DFT results

[LAK] Pb4Sn2S4TeSe [C2]: cell volume V = 741.7 Å³, number of formula units Z = 2, volume per atom = 30.90 Å³
[PBEsol] tetragonal Al1 Co1 Cu2 [P4mm]: unit-cell volume = 46.00 Å³, number of atoms in the cell = 4
[PBEsol] tetragonal Hf1 O4 Ti1 [P4/nmm]: volume of the conventional unit cell = 118.4 Å³, number of atoms in the cell = 12
[r2SCAN] MgCdSTe [R3m]: unit cell volume (hexagonal axes) = 695.0 Å³, number of formula units Z = 6